DFT results

Bi₃AsSe₃ in P2₁/m, no. 11; r²SCAN+rVV10; elastic constant (C44): 11.0 GPa; elastic constant (C55): 5.3 GPa; elastic constant (C66): 26.3 GPa; elastic constant (C15): 1.6 GPa; elastic constant (C25): 2.7 GPa; elastic constant (C35): 1.2 GPa
Ca₃LaNi₂ in C2/m, no. 12; r²SCAN+rVV10; elastic constant (C46): -6.3 GPa
YAu₆In in Pmm2, no. 25; DFT-r2SCAN; elastic constant (C11): 139 GPa; elastic constant (C12): 93.9 GPa; elastic constant (C13): 100 GPa; elastic constant (C22): 149 GPa; elastic constant (C23): 115 GPa; elastic constant (C33): 171 GPa
Zr₄VNi₄P₄ in I4/m, no. 87; DFT-r2SCAN; elastic constant (C16): 3.5 GPa
ZrSn₂ in Fddd, no. 70; DFT-r2SCAN; elastic constant (C44): 38.0 GPa; elastic constant (C55): 56.6 GPa; elastic constant (C66): 62.9 GPa
Y₄MgSe₅ in I4/m, no. 87; DFT-r2SCAN; elastic constant (C16): 22.8 GPa
Mg₄In₂Ga₅ in P2/m, no. 10; DFT-r2SCAN; elastic constant (C44): 31.9 GPa; elastic constant (C55): 16.2 GPa; elastic constant (C66): 30.1 GPa; elastic constant (C15): -2.5 GPa; elastic constant (C25): -0.5 GPa; elastic constant (C35): 1.8 GPa
Ca₄Zn₃Si in Pmm2, no. 25; DFT-r2SCAN; elastic constant (C44): 25.3 GPa; elastic constant (C55): 21.9 GPa; elastic constant (C66): 31.8 GPa
Co(C₁₀H₈N₂)(C₂O₄) in C2, no. 5; r²SCAN+rVV10; elastic constant (C11): 51.5 GPa; elastic constant (C12): 12.2 GPa; elastic constant (C13): 38.6 GPa; elastic constant (C22): 66.8 GPa; elastic constant (C23): 11.4 GPa; elastic constant (C33): 47.5 GPa
Hf6FeSn2 in P-62m; DFT-r2SCAN; elastic constant (C11): 194 GPa; elastic constant (C12): 93.5 GPa; elastic constant (C13): 93.2 GPa; elastic constant (C33): 165 GPa; elastic constant (C44): 91.3 GPa
Zr₅Sb₃P in P6₃/mcm, no. 193; DFT-r2SCAN; elastic constant (C11): 228 GPa; elastic constant (C12): 87.0 GPa; elastic constant (C13): 77.6 GPa; elastic constant (C33): 150 GPa; elastic constant (C44): 56.4 GPa
α-MoB2 in P6/mmm; DFT-r2SCAN; elastic constant (C11): 623 GPa; elastic constant (C12): 134 GPa; elastic constant (C13): 232 GPa; elastic constant (C33): 406 GPa; elastic constant (C44): 154 GPa
Zr₆Ni₁₆Si₇ G-phase; DFT-r2SCAN; elastic constant (C11): 363 GPa; elastic constant (C12): 126 GPa; elastic constant (C44): 104 GPa
Y₃Ga₄Si₂ in C2/m, no. 12; DFT-r2SCAN; elastic constant (C11): 166 GPa; elastic constant (C12): 54.1 GPa; elastic constant (C13): 37.7 GPa; elastic constant (C22): 201 GPa; elastic constant (C23): 55.6 GPa; elastic constant (C33): 179 GPa
Nb₂Cu₃Zn in P6₃/mmc, no. 194; DFT-r2SCAN; elastic constant (C11): 276 GPa; elastic constant (C12): 121 GPa; elastic constant (C13): 118 GPa; elastic constant (C33): 289 GPa; elastic constant (C44): 78.1 GPa
Zr2Se3S3 in Pm; r²SCAN+rVV10; elastic constant (C11): 90.7 GPa; elastic constant (C12): 22.4 GPa; elastic constant (C13): 13.4 GPa; elastic constant (C22): 138 GPa; elastic constant (C23): 16.0 GPa; elastic constant (C33): 45.3 GPa